[HSE06 hybrid DFT] CuAl0.633Sc0.367O2 in R-3m, #166, randomly mixed alloy: gaps to the conduction edge at other points (zone-boundary point k = (0.5, 0, 0.5)) = 3.64 eV, gaps to the conduction edge at other points (near k = (0.46, 0, 1.02)) = 3.65 eV
[HSE06 hybrid DFT] BaZr0.7Si0.3(PO4)2 in C2/m, random alloy: gaps to the conduction edge at other points (zone-boundary point k = (1, 0, 0)) = 6.19 eV, gaps to the conduction edge at other points (near k = (0.28, 0, −0.18)) = 6.21 eV, gaps to the conduction edge at other points (near k = (0.98, 0, −0.36)) = 6.28 eV
[HSE06 hybrid DFT] GeSe0.875Te0.125 in Pnma, #62, randomly mixed alloy: gaps to the conduction edge at other points (near k = (0, 0.38, 0)) = 1.40 eV, gaps to the conduction edge at other points (near k = (0, 0.31, 0.23)) = 1.44 eV, gaps to the conduction edge at other points (zone-boundary point k = (0, 0.5, 0)) = 1.59 eV, gaps to the conduction edge at other points (near k = (0, 0, 0.47)) = 1.70 eV, gaps to the conduction edge at other points (near k = (0, 0, 0.32)) = 1.80 eV
[HSE06 hybrid DFT] In2.5Ga4.5Te10 in R32, #155, randomly mixed alloy: gaps to the conduction edge at other points (near k = (0, 0.6, 0.48)) = 1.71 eV, gaps to the conduction edge at other points (Γ) = 1.88 eV
[HSE06 hybrid DFT] Bi1.267As0.733Te3 in R-3m, #166, randomly mixed alloy: gaps to the conduction edge at other points (zone-boundary point k = (0.5, 0, 0.5)) = 1.07 eV, gaps to the conduction edge at other points (near k = (0.13, 0.13, 0)) = 1.10 eV